We ran HSE06 on Cu3O6S (#4) and found that its calculated least direct gap is 2.70 eV. When C2N2Te3 (#62) (+3.6% biaxial (100) strain at constant perpendicular cell length) is calculated with rVV10, the mean electron effective mass is 0.67 electron masses. We ran r2SCAN on Rh4Sn3As (Pm) and found that its elastic constant (C46) is -4.1 GPa. When In2S2Se (#164) is calculated with r²SCAN+rVV10, the elastic constant (C11) is 120 GPa, the elastic constant (C12) is 39.7 GPa, the elastic constant (C13) is 16.8 GPa, the elastic constant (C33) is 39.0 GPa, the elastic constant (C44) is 11.4 GPa and the elastic constant (C14) is 4.2 GPa.